{"formula": "ordered InAs0.25P0.75", "sg": "P-43m", "xc": "r2SCAN and r2SCAN+rVV10", "highest polar longitudinal frequency [cm-1]": 333}
{"formula": "V6CrCo", "sg": "Pm-3", "xc": "r2SCAN", "quadrupole coupling size (Cr) [MHz]": 0.538, "highest NQR line (Cr) [MHz]": 0.270, "field gradient Vzz (Co) [×10²¹ V/m²]": -0.06, "field gradient's asymmetry (Co)": 0.88, "quadrupole coupling size (Co) [MHz]": 0.659, "highest NQR line (Co) [MHz]": 0.130}
{"formula": "MgAlON", "sg": "Pca21", "xc": "r2SCAN", "bulk modulus [GPa]": 161}
{"formula": "MoMnRh2", "sg": "I4/mmm", "xc": "r2SCAN", "shear modulus [GPa]": 104, "Young's modulus [GPa]": 270, "Poisson ratio": 0.29, "density [g/cm³]": 10.5, "hydrostatic bulk modulus [GPa]": 217, "universal anisotropy index": 0.94}